formula	space group	theory	incompressibility [GPa]
Lu2W3O12	Pbcn	r2SCAN meta-GGA	35
cubic TaFe5	F-43m	r2SCAN meta-GGA	182
rhombohedral InSbTe3	R3m	r2SCAN+rVV10	30
Pt5Ni4	I4/mmm	GGA-PBEsol	253
tetragonal Ba4CaMg	P4/mmm	r2SCAN meta-GGA	11
rhombohedral Y4MgAgZn2	R-3m	r2SCAN meta-GGA	60
PtSnSi	R-3m	r2SCAN meta-GGA	88
Hf2CuAl3	P63/mmc	r2SCAN meta-GGA	131
monoclinic Cu2Al2Te3S	C2	r2SCAN meta-GGA	62
monoclinic Hf2V2C3	C2/m	MACE-MPA-0 (machine-learned potential)	207
monoclinic Y2ScAlO6	P21/c	r2SCAN meta-GGA	196
CoCrF7	I-4	r2SCAN+U+rVV10	47